DFT results

Crystal; Space group; Case; Theory; Remark; Result
Pb3CdSe4; R-3m, no. 166; -; HSE06; -; calculated smallest direct gap 0.89 eV
KMnTiSe3; P-1; -; r²SCAN; -; "energy above hull (E_hull) 40 meV/atom; cohesive energy (E_coh) 3.99 eV per atom; ρ 4.27 g cm⁻³"
Hf3TiPd2; P4mm; -; LDA; -; N(E) within ~0.2 eV of EF 0.702 states/eV per atom
InSnS3; P-31m, no. 162; -; r2SCAN+rVV10; -; calculated electronic band gap 0.6 eV
CaSnVO5; C2/c, no. 15; -; r2SCAN+U; -; "energy above hull (E_hull) 52 meV/atom; ρ 4.60 g cm⁻³; SOC-corrected formation energy -2.529 eV per atom"
largely disordered Cd on amorphous HfO2 with 2 O/nm² between them; -; -; r2SCAN with HSE06 band edges; "a learned potential made the glass; doubtful"; p-SBH 3.322 eV
Ca3HfPt4; P4/mmm, no. 123; -; r²SCAN; -; "average Bader volume of Ca 12.7 Å3; average Bader volume of Hf 12.6 Å3; average Bader volume of Pt 28.0 Å3"
TbCuS2; P21/c; (001) surface, ending in half a plane of S over Cu; r²SCAN; -; change in distance of the outermost S atoms from the slab midplane on relaxation -0.05 Å
Ti2VO6; P42/mnm; (100) surface, ending in 3 O over Ti2V, from the bulk band edges; r2SCAN+U; -; CBM depth below vacuum 5.6 eV
defect chalcopyrite HgAl2Se4; I-4; electrons; r2SCAN with spin–orbit coupling; -; "maximum power factor divided by relaxation time at 300 K with a Seebeck coefficient magnitude of at least 100 μV/K 1.9 ×10¹⁰ W/(m K² s); maximum power factor divided by relaxation time at 600 K with a Seebeck coefficient magnitude of at least 100 μV/K 5.2 ×10¹⁰ W/(m K² s); maximum power factor divided by relaxation time at 900 K with a Seebeck coefficient magnitude of at least 100 μV/K 18 ×10¹⁰ W/(m K² s)"
Mg10NbV5O16; Cm; -; r2SCAN+U; -; bulk modulus 173 GPa
TaMnIr2; Pmmm; at 2 GPa; MGGAC; not the ground state; calculated electronic band gap 0.0 eV
KAlTiO4; P31c; -; r²SCAN; -; formation energy per atom -3.0 eV per atom
SrHfSi3O9; P-6c2; -; HSE06; -; "calculated smallest direct gap 6.73 eV; calculated energy gap including spin-orbit interaction 6.54 eV; calculated lowest direct energy gap with spin–orbit effects 6.73 eV"
LaPdSb; F-43m; -; r2SCAN+rVV10 shifted to the HSE06 gap; -; "refractive index extrapolated to infinite wavelength 3.90; ion-clamped dielectric constant 15.2; refractive index at 589 nm 4.09; photon energy hν at the 1 per micron onset of direct absorption 1.35 eV; calculated onset energy in excess of the band gap Eg 0.74 eV; photon energy hν at the 10 per micron onset of direct absorption 1.55 eV"
Mg14VZn; Amm2, no. 38; -; r²SCAN; -; "V-3d N(EF) per eV per V atom 0.73; Zn-3d N(EF) per eV per Zn atom 0.004"
Y3AlSb4; R3m, no. 160; -; r2SCAN+rVV10; -; formation energy per atom -1.0 eV per atom
AgAuCr2Se4; P-6m2, no. 187; -; HSE06; -; "calculated smallest direct gap 1.93 eV; calculated energy gap including spin-orbit interaction 1.05 eV"
W(110)/monolayer SnO; -; -; r2SCAN+rVV10; the sheet didn't stay whole; "unrelaxed W_sep 1.81 J/m2; interlayer distance 2.58 Å; WF of the contact 5.00 eV; change in vacuum level upon adsorption of the 2D material -1.01 eV"
CuNbO3; C2/m, no. 12; (001) biaxial strain, ε = +0.8%; r²SCAN; -; lowest zone-center optical phonon frequency (negative if imaginary) 36.34 cm^-1
c-BN; -; shear strain of +1.5% between the [110] and [001] directions; LDA; -; lowest zone-center optical phonon frequency (negative if imaginary) 1057 cm^-1
ordered Hg0.5Cd0.25Zn0.25S; I-42m, no. 121; -; r²SCAN; -; "√⟨u_c²⟩ of S at 298 K 0.115 Å; rms displacement of S perpendicular to c at 298 K 0.118 Å"
C20H18N2O6; P-1; -; r2SCAN+rVV10; -; "number of electrons in occupied 2p states per C atom 2.5; VBM-referenced center of mass of the occupied C 2p partial DOS -6.38 eV; number of electrons in occupied 1s states per H atom 0.7; VBM-referenced center of mass of the occupied H 1s partial DOS -6.54 eV; number of electrons in occupied 2p states per O atom 4.2; VBM-referenced center of mass of the occupied O 2p partial DOS -5.61 eV"
Gd3GaO6; R-3; -; r²SCAN; -; magnetization M 0.0 μ_B/atom